Computed values

When the complex formed by strontium at the hafnium position and titanium at the hafnium position in monoclinic HfO2 (space group P2_1/c, #14) is calculated with DFT (r2SCAN), the relative energy of the most stable configuration found at 4.54 Å separation (q = -2, closest pair set to zero) is 0.39 eV.